Simulation summary

Formula  Symmetry  Theory  Unit cell volume [Å³]  Number of atoms in the cell
RaCeN2  #129  r2SCAN  173.2  8